| Crystal | Space group | System | Functional | Remark | Result |
|---|---|---|---|---|---|
| HfPt6Sb | P4/mmm, no. 123 | 121Sb Mössbauer spectroscopy | r2SCAN meta-GGA | - | Sb isomer shift δ (vs. InSb) 0.93 mm/s; Mössbauer quadrupole coupling of antimony -2.16 mm/s; EFG Vzz (Sb) 4.92 ×10²¹ V/m²; quadrupole asymmetry parameter for antimony 0.00 |
| La2O9Si3 | P6_3/m, no. 176 | - | r2SCAN meta-GGA | - | maximum phonon frequency 1088 cm^-1; highest Γ-point LO phonon wavenumber 1088 cm^-1; ⟨ωph⟩ 455 cm^-1; Debye temperature from the first moment of the phonon density of states 874 K; widest gap in the phonon density of states 117 cm^-1; phonon zero-point energy EZP 84.7 meV atom⁻¹ |
| AgAu4Sn | C2/m, no. 12 | - | r2SCAN meta-GGA | - | EFG Vzz (Ag) 3.38 ×10²¹ V/m²; quadrupole asymmetry parameter for silver 0.04; EFG Vzz (Sn) -3.62 ×10²¹ V/m²; quadrupole asymmetry parameter for tin 0.56 |
| Au5Co | Cmmm | - | MS-PBEl | - | density of states within about 0.2 eV of the Fermi energy 1.217 states/eV per atom; degree of spin polarisation around EF -77.83 %; largest single-site spin moment (m_max) 2.024 μ_B |
| Ta3Mo5C4N4 | Cm | B substituting for C (site 3 of 3), 1 in 8 | r²SCAN+SOC | - | density of states within about 0.4 eV of the Fermi energy 0.313 states/eV per atom |
| amorphous Zn58Ga32Si10 oxide | - | - | r²SCAN+rVV10 | a learned potential made the glass | harmonic vibrational heat capacity per unit mass at 500 K 0.601 J g⁻¹ K⁻¹; harmonic vibrational heat capacity per unit mass at 600 K 0.622 J g⁻¹ K⁻¹ |
| C6H11I3N2 | P-1 | - | r²SCAN+rVV10 | - | calculated spin-orbit-corrected direct band-gap energy 1.53 eV |
| AsCuF6N2 | P2_1/c, no. 14 | - | HSE06 hybrid DFT | - | calculated smallest direct band-gap energy Eg,dir 4.46 eV; calculated electronic band gap Eg with SOC included 4.40 eV |